Crystal; Space group; System; Functional; Remark; Result
MnNi2ZnN; P4/mmm; -; r²SCAN; -; "unscreened plasma energy of free electrons 3.14 eV; least unscreened plasma energy over polarisations 2.90 eV; lowest plasmon 14.33 eV; sunlight absorbed by an opaque piece 50 %; daylight through a 10 nm film 35 %; width of hyperbolic range 0.00 eV"
marcasite-type ruthenium dinitride; -; -; DFT-LDA; -; density of states within about 0.2 eV of the Fermi level 0.384 states/eV per atom
SrRu2Ge2B; P4/mmm; -; r²SCAN; -; "interband ε2 (3 eV) 13; interband ε2 (5 eV) 11"
FePtNi2; P4/mmm; -; r²SCAN; -; lowest optical phonon at the zone centre (negative if imaginary) 147.5 cm⁻¹
Ta2Au; I4/mmm; -; r²SCAN; -; "unscreened plasma energy of free electrons 6.09 eV; least unscreened plasma energy over polarisations 5.25 eV; lowest plasmon 15.85 eV; plasmonic quality −ε1/ε2 at 633 nm 0.06; sunlight absorbed by an opaque piece 39 %; daylight through a 10 nm film 20 %"
FePt(101)/SrGa4O7(100) interface; -; -; r2SCAN+rVV10 with HSE06 band edges; this method failed a lab check: a barrier's change between two metals on one substrate; "electron barrier 1.54 eV; hole barrier 2.83 eV"
PdSi3P4; I-42m; -; r2SCAN shifted to the HSE06 gap; -; "calculated onset above band gap 0.55 eV; onset of direct absorption at 10 per μm 1.80 eV; direct absorption at 589 nm 26 per μm; efficiency of an ideal solar cell 0.5 μm thick by direct absorption 18.8 %"
caesium niobate; P2_1/c; -; r²SCAN; -; mean longitudinal polar phonon 44 meV
ZrTiAu6; C2/m; -; r²SCAN; metallic, and in good metals electrons carry most of the heat; "bulk over shear modulus 4.00; longitudinal sound speed 3.67 km/s; transverse sound speed 1.59 km/s; mean sound speed 1.80 km/s; Debye temperature 205 K; minimum lattice thermal conductivity 0.56 W/(m K)"
KGeF3; P2_1/m; -; GGA-PBEsol; -; "shear modulus (Hill average) 8.00 GPa; Young's modulus (Hill average) 20.14 GPa; Poisson's ratio (Hill average) 0.259; longitudinal speed of sound in a polycrystal 2.824 km/s; transverse speed of sound in a polycrystal 1.611 km/s; elastic Debye temperature 202.7 K"
Na2AgP; Cmcm; -; PET-OMAD-S (machine-learned potential); -; lowest optical phonon at the zone centre (negative if imaginary) 68.62 cm⁻¹
Ba2LaPd9; R-3m; -; r²SCAN; -; states at the Fermi level 0.45 per eV per atom
Y5ZrP6; C2/m; -; r²SCAN; -; "reflectance (450 nm) 37 %; reflectance (550 nm) 38 %; reflectance (633 nm) 38 %; reflectance (650 nm) 37 %"
Sr2ZnWO6; P21/c; Fe on Zn's site; r2SCAN with HSE06 band edges; "further charges may be stable; The perfect crystal gains by a distortion that a defect or a carrier set off in another calculation, so it is probably unstable at 0 K, and these numbers are for the undistorted form"; "transition level above valence band (0/-1) 3.94 eV; transition level below conduction band (0/-1) 0.64 eV; transition level above valence band (-1/-2) 4.19 eV; transition level below conduction band (-1/-2) 0.39 eV"
Sr2AgSn; Fm-3m; -; r²SCAN; -; states at Fermi level with spin-orbit coupling 0.61 per eV per atom
indium monotelluride; R-3m; holes; r2SCAN+SOC; The undoped crystal's own electrons and holes change the coefficient by 10 μV/K or more up to 10¹⁸ per cm³ at 600 K and up to 10¹⁹ at 900 K, and the second set's often at heavier doping and lower temperature too. Those values hang on the gap, and on giving electrons and holes the same relaxation time. r2SCAN usually makes a gap too narrow. HSE06 gives these bands a gap of 0.84 eV; "highest power factor over relaxation time (300 K) 3.4 ×10¹⁰ W/(m K² s); highest power factor over relaxation time (600 K) 8.9 ×10¹⁰ W/(m K² s); highest power factor over relaxation time (900 K) 15 ×10¹⁰ W/(m K² s)"